Cs2BeS2 (P21/c)
functional: r²SCAN+rVV10
minimum beryllium–sulfur bond distance d_min: 1.96 Å
minimum cesium–beryllium bond distance d_min: 3.40 Å
minimum cesium–sulfur bond distance d_min: 3.41 Å

tetragonal Fe₈Si (I4/mmm, no. 139)
functional: r2SCAN
Fe–Fe nearest-neighbor distance: 2.40 Å
minimum iron–silicon bond distance d_min: 2.41 Å